crystal; symmetry; theory; result
orthorhombic Ti2RhCu3; Fddd; r²SCAN; "3d orbital population per Ti atom (occupied states) 2.9; titanium 3d band centre (filled states only, Fermi level at zero) -2.17 eV; 4d orbital population per Rh atom (occupied states) 8.4; rhodium 4d band centre (filled states only, Fermi level at zero) -3.12 eV; 3d orbital population per Cu atom (occupied states) 9.7; copper 3d band centre (filled states only, Fermi level at zero) -3.60 eV"
GaSiO3; I41/a; r²SCAN; average volume per atom 16 Å^3/atom